DFT results

1. tetragonal BaGe₃Mg₄ (P4/mmm): DFT-r2SCAN cell volume (Z = 1) 187.4 Å³
2. rhombohedral PbS₄Sb₂ (R-3m): DFT-HSE06 conventional cell volume (hexagonal axes, Z = 3) 560.1 Å³
3. BiSb3P4Se4 (P1): MACE-MPA-0+D3(BJ) (machine-learned potential) volume of the unit cell 310.0 Å³, number of atoms in the cell 12
4. hexagonal CsIrS₂ (P6₃/mmc): SOGGA11 volume of the unit cell (Z = 2) 180.0 Å³
5. tetragonal Ge₂Mo₃ (I4/mcm): DFT-r2SCAN cell volume V 2406 Å³, number of atoms in the cell 160, volume per atom 15.04 Å³
6. Mg5PdIn (P4/mmm): rSCAN cell volume 147.1 Å³, number of formula units Z 1
7. rhombohedral AlAsTeZn (R3m): DFT-r2SCAN unit cell volume (hexagonal axes, Z = 3) 306.2 Å³, volume per atom 25.52 Å³
8. orthorhombic La₂O₇Pb₂ (Cmc2₁): DFT-r2SCAN cell volume V (44 atoms) 673.2 Å³